First-principles data

When Ca2Ni6SiC in R-3m is calculated with r²SCAN, the conventional cell volume (hexagonal axes) is 408.0 Å³ and the number of atoms in the cell is 30.